Compound	Symmetry	Functional	Energy above hull [meV/atom]	Density [g/cm³]	lab value
RbMnBr3	P63/mmc	r²SCAN+U+rVV10	0.0	4.13	density 3.98 g/cm³ (CsNiCl3 type, 298 K, pycnometry)